According to r²SCAN, GeCN2 (P2/c) has a computed Kane parameter Ep for the transition across the lowest direct bandgap of 0.00 eV.
According to r²SCAN, K2NbO3(OH) (Cm) (gap: HSE06, wavelength: 589, thickness: 500) has a computed Kane parameter Ep for the transition across the lowest direct bandgap of 0.55 eV.
According to r²SCAN+rVV10, K3PdC2F (P4/mmm) has a computed Kane parameter Ep for the transition across the lowest direct bandgap of 0.00 eV.
According to r²SCAN, SnF3 (R-3) has a computed Kane parameter Ep for the transition across the lowest direct bandgap of 3.09 eV.
At the r²SCAN level, Ba2HgAs2 (Pmmn) (gap: HSE06, wavelength: 1310, thickness: 500) shows a computed Kane parameter Ep for the transition across the lowest direct bandgap of 0.00 eV.
According to r²SCAN, Ge2TeSe (Cm) has a computed Kane parameter Ep for the transition across the lowest direct bandgap of 1.87 eV.
At the r²SCAN+rVV10 level, Al2WO6 (P312) shows a computed Kane parameter Ep for the transition across the lowest direct bandgap of 0.49 eV.
At the r²SCAN+rVV10 level, PdICl (P2_1/c) shows a computed Kane parameter Ep for the transition across the lowest direct bandgap of 0.55 eV.
At the r²SCAN+rVV10 level, europous sulfate (EuSO4) (I4_1/a) (gap: HSE06, wavelength: 589, thickness: 500) shows a computed Kane parameter Ep for the transition across the lowest direct bandgap of 0.00 eV.